Computed values

Task: estimate the r²SCAN+rVV10 result for La4BiAs3 in Pmmm, no. 47.
Answer: volume-normalized absorption cross section of a small nanosphere in water (400–700 nm) 10 μm²/μm³ and volume-normalized absorption cross section of a small nanosphere in water (700–1350 nm) 4.7 μm²/μm³

Task: estimate the r2SCAN meta-GGA result for ScPtIn5 in P4/mmm, no. 123.
Answer: volume-normalized absorption cross section of a small nanosphere in water (400–700 nm) 13 μm²/μm³ and volume-normalized absorption cross section of a small nanosphere in water (700–1350 nm) 4.6 μm²/μm³

Task: estimate the r2SCAN meta-GGA result for MgRh4Sn2 in R-3m, no. 166.
Answer: volume-normalized absorption cross section of a small nanosphere in water (400–700 nm) 19 μm²/μm³ and volume-normalized absorption cross section of a small nanosphere in water (700–1350 nm) 6.7 μm²/μm³

Q: What does r2SCAN meta-GGA give for Ta3Nb2B6 in Cmmm, no. 65?
A: The volume-normalized absorption cross section of a small nanosphere in water (400–700 nm) is 14 μm²/μm³ and the volume-normalized absorption cross section of a small nanosphere in water (700–1350 nm) is 5.2 μm²/μm³.